First-principles data

| Compound | Space group | Theory | Result |
|---|---|---|---|
| P63/mmc Mg(10-10)/Pm-3n W(100), fit 4 | - | r2SCAN+rVV10 | work of separation 3.16 J m-2; shortest interatomic distance across the interface 2.75 angstrom; V_CPD -0.592 eV |
| TiRu2Ge | No. 123 | r²SCAN | Ru 4d contribution to N(E_F) in states per eV per Ru atom 0.027; Ti 3d contribution to N(E_F) in states per eV per Ti atom 0.051; Ge 4s contribution to N(E_F) in states per eV per Ge atom 0.017; Ge 4p contribution to N(E_F) in states per eV per Ge atom 0.014 |